First-principles data

formula & symmetry & system & method & result & experimental value \\
\hline
TlInCl$_2$ & No. 225 & temperature: 300 & self-consistent phonons (a learned potential corrected by r2SCAN+rVV10, on DFT's structure as the potential relaxed it when warm) & S$_{vib}$ (300 K, SCPH, r2SCAN-corrected MLIP) 216.8 J/(mol K) & - \\
Ba$_2$GaTaO$_6$ & No. 225 & temperature: 300 & self-consistent phonons (a learned potential corrected by r2SCAN, on DFT's structure as the potential relaxed it when warm) & S$_{vib}$ (300 K, SCPH, r2SCAN-corrected MLIP) 222 J/(mol K); onset temperature of phonon stability (SCPH, ML potential corrected to r²SCAN) 0.0 K & - \\
Hf$_3$Pt$_3$ZnSb$_2$ & No. 44 & temperature: 300 & self-consistent phonons (a learned potential corrected by r2SCAN, on DFT's structure as the potential relaxed it when warm) & S$_{vib}$ (300 K, SCPH, r2SCAN-corrected MLIP) 338.4 J/(mol K); onset temperature of phonon stability (SCPH, ML potential corrected to r²SCAN) 0.0 K; lattice anharmonicity σ at 300 K (SCPH with an r²SCAN-corrected force field, zero-point effects omitted) 0.15 & - \\
ZnC$_2$N$_3$ & No. 12 & temperature: 300 & self-consistent phonons (a learned potential corrected by r2SCAN+rVV10, on DFT's structure as the potential relaxed it when warm) & S$_{vib}$ (300 K, SCPH, r2SCAN-corrected MLIP) 126.0 J/(mol K) & - \\
K$_2$PtTe$_2$ & No. 71 & temperature: 300 & self-consistent phonons (a learned potential corrected by r2SCAN+rVV10, on DFT's structure as the potential relaxed it when warm) & S$_{vib}$ (300 K, SCPH, r2SCAN-corrected MLIP) 223.0 J/(mol K); onset temperature of phonon stability (SCPH, ML potential corrected to r²SCAN) 0.0 K & - \\
rock-salt AgBr & - & temperature: 300 & self-consistent phonons (a learned potential corrected by r2SCAN+rVV10, on DFT's structure as the potential relaxed it when warm) & S$_{vib}$ (300 K, SCPH, r2SCAN-corrected MLIP) 102.4 J/(mol K); onset temperature of phonon stability (SCPH, ML potential corrected to r²SCAN) 0.0 K & standard entropy 107.1 J/(mol K) (bromargyrite, 298 K) \\
LaGaGe & No. 156 & temperature: 300 & self-consistent phonons (a learned potential corrected by r2SCAN, on DFT's structure as the potential relaxed it when warm) & S$_{vib}$ (300 K, SCPH, r2SCAN-corrected MLIP) 113.7 J/(mol K); onset temperature of phonon stability (SCPH, ML potential corrected to r²SCAN) 0.0 K; lattice anharmonicity σ at 300 K (SCPH with an r²SCAN-corrected force field, zero-point effects omitted) 0.18 & - \\
SrInSn & No. 186 & temperature: 300 & self-consistent phonons (a learned potential corrected by r2SCAN, on DFT's structure as the potential relaxed it when warm) & S$_{vib}$ (300 K, SCPH, r2SCAN-corrected MLIP) 141.9 J/(mol K); onset temperature of phonon stability (SCPH, ML potential corrected to r²SCAN) 0.0 K; lattice anharmonicity σ at 300 K (SCPH with an r²SCAN-corrected force field, zero-point effects omitted) 0.54 & - \\
Sr$_2$LaP$_2$H & No. 164 & temperature: 300 & self-consistent phonons (a learned potential corrected by r2SCAN, on DFT's structure as the potential relaxed it when warm) & S$_{vib}$ (300 K, SCPH, r2SCAN-corrected MLIP) 191.4 J/(mol K); onset temperature of phonon stability (SCPH, ML potential corrected to r²SCAN) 0.0 K & - \\
CsYO$_2$ & No. 194 & temperature: 300 & self-consistent phonons (a learned potential corrected by r2SCAN, on DFT's structure as the potential relaxed it when warm) & S$_{vib}$ (300 K, SCPH, r2SCAN-corrected MLIP) 112.8 J/(mol K); onset temperature of phonon stability (SCPH, ML potential corrected to r²SCAN) 0.0 K & - \\
B1 TlCl & - & temperature: 300 & self-consistent phonons (a learned potential corrected by r2SCAN+rVV10, on DFT's structure as the potential relaxed it when warm) & S$_{vib}$ (300 K, SCPH, r2SCAN-corrected MLIP) 111.6 J/(mol K); onset temperature of phonon stability (SCPH, ML potential corrected to r²SCAN) 0.0 K & TlCl (Pm-3m): standard entropy 26.59 cal/(mol K) (298 K) \\
RbMgSb & No. 129 & temperature: 300 & self-consistent phonons (a learned potential corrected by r2SCAN+rVV10, on DFT's structure as the potential relaxed it when warm) & S$_{vib}$ (300 K, SCPH, r2SCAN-corrected MLIP) 124.8 J/(mol K); onset temperature of phonon stability (SCPH, ML potential corrected to r²SCAN) 0.0 K & - \\
hexagonal LiZnSb & - & temperature: 300 & self-consistent phonons (a learned potential corrected by r2SCAN+rVV10, on DFT's structure as the potential relaxed it when warm) & S$_{vib}$ (300 K, SCPH, r2SCAN-corrected MLIP) 105.6 J/(mol K); onset temperature of phonon stability (SCPH, ML potential corrected to r²SCAN) 0.0 K & - \\